Simulation summary

[r2SCAN] Pd2Au2Al [I4/mmm]: average DOS within approximately ±0.2 eV of the Fermi level = 0.279 states/eV per atom
[WC] TiRhCoTl [F-43m]: average DOS within approximately ±0.2 eV of the Fermi level = 0.526 states/eV per atom, average band velocity magnitude at E_F = 3.147 10⁵ m/s, spin polarization near E_F = 55.67 %, largest single-site spin moment (m_max) = 0.922 μB
[HSE06] rhombohedral Sb, (10-10) in-plane biaxial strain of -3%: average DOS within approximately ±0.2 eV of the Fermi level = 0.062 states/eV per atom, strain energy = 9.651 meV/atom, avg. in-plane stress (+ = tension) = -1.711 GPa
[PBEsol] ScZr2Au3Al3 [Amm2], (001) in-plane biaxial strain of +2%: average DOS within approximately ±0.2 eV of the Fermi level = 0.442 states/eV per atom, strain energy = 9.050 meV/atom, avg. in-plane stress (+ = tension) = 3.826 GPa
[r²SCAN+rVV10] HfSiC2 [Pmm2]: average DOS within approximately ±0.2 eV of the Fermi level = 0.342 states/eV per atom, average band velocity magnitude at E_F = 6.128 10⁵ m/s
[PBEsol] Ti4AuIn3 [P4/mmm]: average DOS within approximately ±0.2 eV of the Fermi level = 0.874 states/eV per atom
[r²SCAN-L] Ba2SrCaSb2 [P-4m2] (remark: doubtful: the average over energy may be far from the value at the Fermi level itself, and can even change the other way): average DOS within approximately ±0.2 eV of the Fermi level = 1.642 states/eV per atom
[PBEsol] RuCo2Ag [P3m1]: average DOS within approximately ±0.2 eV of the Fermi level = 0.912 states/eV per atom, average band velocity magnitude at E_F = 3.234 10⁵ m/s, spin polarization near E_F = -5.22 %, largest single-site spin moment (m_max) = 1.730 μB
[LDA] LaRh2Si2C [I4/mmm], on the lattice of LaRh2Si2N: average DOS within approximately ±0.2 eV of the Fermi level = 0.426 states/eV per atom
[HISS] Cu2SnSb [R3m]: average DOS within approximately ±0.2 eV of the Fermi level = 0.331 states/eV per atom, average band velocity magnitude at E_F = 10.99 10⁵ m/s
[HSE06] Zr2Pd2Sn [P4/mbm]: average DOS within approximately ±0.2 eV of the Fermi level = 0.379 states/eV per atom
[rev-vdW-DF2] Pt5Li [P4/mmm]: average DOS within approximately ±0.2 eV of the Fermi level = 1.404 states/eV per atom
[OFR2] Cd4HgO5 [C2/m], (001) in-plane biaxial strain of +3.6% (remark: doubtful: the average over energy may be far from the value at the Fermi level itself, and can even change the other way): average DOS within approximately ±0.2 eV of the Fermi level = 0.204 states/eV per atom
[HSE06] Cu5In [C2/m], (001) in-plane biaxial strain of +3%: average DOS within approximately ±0.2 eV of the Fermi level = 0.247 states/eV per atom, strain energy = 13.86 meV/atom, avg. in-plane stress (+ = tension) = 5.100 GPa
[r²SCAN+rVV10] Rh3Pt [P4/mmm]: average DOS within approximately ±0.2 eV of the Fermi level = 1.299 states/eV per atom, average band velocity magnitude at E_F = 4.207 10⁵ m/s
[HSE06] CrB3 [R-3m] (remark: doubtful: the average over energy may be far from the value at the Fermi level itself, and can even change the other way): average DOS within approximately ±0.2 eV of the Fermi level = 0.048 states/eV per atom
[HSE06] Ga2Te3 [R-3m], on the lattice of In2Te3: average DOS within approximately ±0.2 eV of the Fermi level = 0.324 states/eV per atom
[WC] Ag3BiSe4 [C2/m]: average DOS within approximately ±0.2 eV of the Fermi level = 0.383 states/eV per atom
[r²SCAN+D3(BJ)] Ti2SnAsTe2 [P-4m2]: average DOS within approximately ±0.2 eV of the Fermi level = 0.425 states/eV per atom
[PBEsol+D3(BJ)+SOC] Si4GeC3 [P-43m], (001) in-plane biaxial strain of +1.6%: average DOS within approximately ±0.2 eV of the Fermi level = 0.133 states/eV per atom
[r²SCAN+rVV10] PdAgN2 [P6_3/mmc]: average DOS within approximately ±0.2 eV of the Fermi level = 0.819 states/eV per atom
[HLE17] MoW3 [Cmcm], at the lattice parameters of MoCr3: average DOS within approximately ±0.2 eV of the Fermi level = 0.483 states/eV per atom
[LDA] Al4NAsSb2 [R3m]: average DOS within approximately ±0.2 eV of the Fermi level = 0.114 states/eV per atom
[MS0] Ta2Cr3Ru [R-3m]: average DOS within approximately ±0.2 eV of the Fermi level = 1.290 states/eV per atom
[r2SCAN] In4BP2As3 [R3m]: average DOS within approximately ±0.2 eV of the Fermi level = 0.035 states/eV per atom
[AM05] VRh2Ni [P4/mmm], at the lattice parameters of TiRh2Ni: average DOS within approximately ±0.2 eV of the Fermi level = 1.020 states/eV per atom, average band velocity magnitude at E_F = 2.548 10⁵ m/s, largest single-site spin moment (m_max) = 0.000 μB
[PBEsol] TiGaO3 [R3c]: average DOS within approximately ±0.2 eV of the Fermi level = 0.567 states/eV per atom, spin polarization near E_F = 96.58 %, largest single-site spin moment (m_max) = 0.842 μB
[HSE06] TiCuAl2 [Fm-3m]: average DOS within approximately ±0.2 eV of the Fermi level = 0.582 states/eV per atom, average band velocity magnitude at E_F = 3.821 10⁵ m/s
[optB88-vdW] Ni2Ir [P-6m2]: average DOS within approximately ±0.2 eV of the Fermi level = 1.968 states/eV per atom, spin polarization near E_F = -15.26 %, largest single-site spin moment (m_max) = 0.586 μB
[r²SCAN+D3(BJ)] TiNbCu2 [P4/mmm]: average DOS within approximately ±0.2 eV of the Fermi level = 0.850 states/eV per atom, average band velocity magnitude at E_F = 4.489 10⁵ m/s
[BEEF-vdW] hexagonal Laves phase TaV2, (10-10)-oriented surface, slab thickness = 13.1 Å: average DOS within approximately ±0.2 eV of the Fermi level = 1.054 states/eV per atom
[rev-vdW-DF2] Hf2N [P4_2/mnm]: average DOS within approximately ±0.2 eV of the Fermi level = 0.419 states/eV per atom